| compound | symmetry | method | remark | total magnetic moment [μB/formula unit] |
|---|---|---|---|---|
| rhombohedral CuMoO2 (copper molybdenum oxide) | R-3m, no. 166 | r2SCAN meta-GGA | - | 0.00 |
| monoclinic MnWMoO6 (manganese tungsten molybdenum oxide) | Pc, no. 7 | r²SCAN+U | - | 3.00 |
| monoclinic TiGa15Bi8P8 (titanium gallium bismuth phosphide) | C2, no. 5 | r²SCAN+rVV10 | the magnetic order is undecided | 1.00 |
| tetragonal Na4VO4Cl | P4/nmm, no. 129 | GGA-PBE | - | 0.00 |
| cubic NbFeSb (niobium iron antimonide) | F-43m, no. 216 | revTPSS | - | 0.00 |
| trigonal Sr2MnZnO2Se2 | P3m1, no. 156 | HSE06 hybrid DFT | another spin order may be lower | 5.00 |
| cubic Cr-Ni compound CrNi7 | Fm-3m, no. 225 | BLYP | - | 4.58 |
| monoclinic Mo2SbSe2 | P21/m, no. 11 | r2SCAN meta-GGA | - | 0.00 |
| rhombohedral La2NiAlO6 (lanthanum nickel aluminum oxide) | R-3, no. 148 | HSE12 | another spin order may be lower | 1.0 |
| La4O5Se | P-3m1 | r2SCAN meta-GGA | - | 0.00 |
| monoclinic CsAg2P6O18 | C2/m, no. 12 | r2SCAN meta-GGA | - | 1.00 |
| Ge2Se3 | P-3m1 | vdW-DF-cx | - | 0.00 |
| rhombohedral NaClF2 | R-3m, no. 166 | r2SCAN meta-GGA | - | 0.00 |
| Mn2CoAl2B2 | Cmmm | r2SCAN meta-GGA | other calculations of this phase find no net moment | 1.14 |
| rhombohedral TlMnBr4 (thallium manganese bromide) | R-3, no. 148 | r2SCAN meta-GGA | - | 4.00 |
| orthorhombic Zr2Nb2CoIrSi4 | C222, no. 21 | BLYP | another spin order may be lower | 1.24 |
| BaAgTeF | P4/nmm | r²SCAN+rVV10 | - | 0.00 |
| monoclinic Ga5As3Te3 | Cm, no. 8 | rev-vdW-DF2 | - | 0.00 |
| Mo7Si16PO48 | P1 | r²SCAN+U | the magnetic order is undecided | 1.00 |
| cubic Hf-Cr-Mn compound Hf2CrMn | Fm-3m, no. 225 | WC | another spin order may be lower | 2.59 |
| rhombohedral LiZrPS | R3m, no. 160 | r2SCAN meta-GGA | - | 0.00 |
| orthorhombic HfTi2N3Cl3 | Aea2, no. 41 | r²SCAN+rVV10 | - | 0.00 |
| Ca7La4Ge6 | C2/m | r2SCAN meta-GGA | - | 0.00 |
| hexagonal UTaN2 (uranium tantalum nitride) | P63/mmc, no. 194 | r2SCAN meta-GGA | - | 0.00 |